Simulation summary

r²SCAN with HSE06 band edges gives the H_{i} defect in Rb2Bi2(SeO3)3F2 in Cm (in the growth that favours it most) a defect formation energy of the +1 charge state for EF at the valence band edge of -1.23 eV, a defect formation energy of the 0 charge state for EF at the valence band edge of 2.46 eV and a defect formation energy of the -1 charge state for EF at the valence band edge of 4.71 eV. r2SCAN meta-GGA gives W2GaSi3 in P4mm a n(W 5d) per atom summed over filled states of 5.3, a centre of gravity of the occupied W 5d states with respect to the Fermi energy of -2.67 eV, a n(Ga 4s) per atom summed over filled states of 1.0, a centre of gravity of the occupied Ga 4s states with respect to the Fermi energy of -6.66 eV, a n(Ga 4p) per atom summed over filled states of 2.2 and a centre of gravity of the occupied Ga 4p states with respect to the Fermi energy of -4.30 eV. r²SCAN+rVV10 predicts that amorphous (ZrO2)0.54(HfO2)0.27(TiO2)0.19 (remark: a learned potential made the glass) has an ion-clamped dielectric constant of 4.78 and a static dielectric constant κ of 22.4. SevenNet-0 (machine-learned potential) gives Ag2NaNbSe4 in I-42m (on the lattice of K2NaNbSe4) a lowest ω_opt(Γ) (< 0 if imaginary) of -69.86 cm^-1.